a-Hf0.88Mg0.12Ox | r²SCAN+rVV10 (remark: a learned potential made the glass) | mean Born charge (Hf): 4.97 e | mean Born charge (Mg): 2.18 e | mean Born charge (O): -2.47 e
a-La0.82Zr0.18Ox | r²SCAN+rVV10 (remark: a learned potential made the glass) | mean Born charge (La): 4.10 e | mean Born charge (O): -2.67 e | mean Born charge (Zr): 4.87 e
a-Sn0.75Zr0.11In0.09Zn0.05O1.9 | r²SCAN+rVV10 (remark: a learned potential made the glass) | mean Born charge (In): 3.45 e | mean Born charge (O): -2.13 e | mean Born charge (Sn): 4.12 e | mean Born charge (Zn): 2.27 e | mean Born charge (Zr): 5.07 e
a-As0.46Se0.34Ge0.2 | r²SCAN+rVV10 (remark: a learned potential made the glass) | mean Born charge (As): 0.23 e | mean Born charge (Ge): 2.12 e | mean Born charge (Se): -1.55 e
amorphous Hf70Y30 oxynitride with 40% N | r²SCAN+rVV10 (remark: a learned potential made the glass) | mean Born charge (Hf): 4.64 e | mean Born charge (N): -3.19 e | mean Born charge (O): -2.65 e | mean Born charge (Y): 3.90 e
amorphous silicon oxynitride (SiO0.494N1.004) | r²SCAN+rVV10 (remark: a learned potential made the glass) | mean Born charge (N): -2.28 e | mean Born charge (O): -1.93 e | mean Born charge (Si): 3.25 e
amorphous Sn47In40Ga13 oxide | r²SCAN+rVV10 (remark: a learned potential made the glass) | mean Born charge (Ga): 3.05 e | mean Born charge (In): 3.36 e | mean Born charge (O): -2.10 e | mean Born charge (Sn): 4.03 e